Simulation summary

* wurtzite gallium nitride in P63mc, -0.75% equibiaxial strain in (0001): PBEsol Debye characteristic temperature from elastic data 616.5 K; vs observed: unstrained GaN (wurtzite, P63mc): Debye temperature = 600 K
* Al2 Rh1 Ti1 in P4/mmm: PBEsol Debye characteristic temperature from elastic data 469.9 K
* N1 Nb1 Zr1 in P3m1: PBEsol Debye characteristic temperature from elastic data 491.4 K
* ScSe in P63/mmc, on the lattice of ScTe: r2SCAN Debye characteristic temperature from elastic data 272.8 K
* Ca1 H4 Sr1 in P4/nmm, (2+2) SL: PBE Debye characteristic temperature from elastic data 452.7 K
* Al1 As3 In2 in Imm2: PET-OMAD-S (machine-learned potential) Debye characteristic temperature from elastic data 258.4 K
* C1 Hf1 W1 in P3m1: r2SCAN Debye characteristic temperature from elastic data 404.1 K
* AlB2-type vanadium diboride, under 15 GPa: PBEsol Debye characteristic temperature from elastic data 1228 K; vs observed: VB2 (P6/mmm) at ambient pressure: Debye temperature = 810 K (calorimetric, low temperature, acoustic modes only convention, low-temperature heat capacity)
* NbIrCo2 in P4/mmm: PBEsol Debye characteristic temperature from elastic data 494.8 K
* TaRuCo2 in P4/mmm: PBEsol Debye characteristic temperature from elastic data 467.5 K
* titanium orthosilicate (TiSiO4) in F-43m: LAK Debye characteristic temperature from elastic data 517.9 K
* C3 Hf2 Zr1 in Immm: PBEsol Debye characteristic temperature from elastic data 585.7 K
* Mg1 Se2 Zn1 in P3m1: PBEsol Debye characteristic temperature from elastic data 246.0 K
* WMoCSi in P3m1: PBEsol Debye characteristic temperature from elastic data 569.7 K
* Hf1 N2 Zr1 in P-6m2: PBEsol Debye characteristic temperature from elastic data 572.2 K
* Cu2 Mg1 in P6/mmm: r2SCAN Debye characteristic temperature from elastic data 359.9 K; vs observed: Cu2 Mg1 (C15, Fd-3m): Debye temperature = 336 K (from elastic constants)
* Al1 Cu1 in P-6m2: PBEsol Debye characteristic temperature from elastic data 429.1 K
* diamond cubic tin, +0.5% equibiaxial strain in (001): PBEsol Debye characteristic temperature from elastic data 199.1 K; vs observed: unstrained Sn (gray, Fd-3m): Debye temperature = 210 K (calorimetric, low-temperature limit)
* O3-sodium cobalt oxide: PET-OMAD-S (machine-learned potential) Debye characteristic temperature from elastic data 643.0 K
* magnesium germanium nitride (MgGeN2) in R3m, +1.5% equibiaxial strain in (0001): PBEsol Debye characteristic temperature from elastic data 575.7 K
* hexagonal close-packed zirconium: PBE Debye characteristic temperature from elastic data 266.9 K; vs observed: Debye temperature = 290 K (calorimetric, low-temperature limit)
* SiGe in P-3m1, +2% biaxial strain in the (0001) plane: PBEsol Debye characteristic temperature from elastic data 428.8 K
* Al4 P1 Sb3 in R3m: PBEsol Debye characteristic temperature from elastic data 312.4 K
* Al1 N2 Sc1 in P4/mmm: MACE-MPA-0 (machine-learned potential) Debye characteristic temperature from elastic data 931.0 K
* gamma-TiAl in P4/mmm: PBEsol Debye characteristic temperature from elastic data 559.9 K
* zircon-type hafnium silicate: PBEsol Debye characteristic temperature from elastic data 600.7 K
* strontium chloride (SrCl2) in Pnnm: PBE Debye characteristic temperature from elastic data 178.5 K; vs observed: SrCl2 (fluorite, Fm-3m): Debye temperature = 236.7 K (single crystal, 298 K, from elastic constants, isotropic Hill average from single-crystal elastic constants, Brillouin scattering)
* Al1 Ru1 Ti2 in P4/mmm: r2SCAN Debye characteristic temperature from elastic data 428.8 K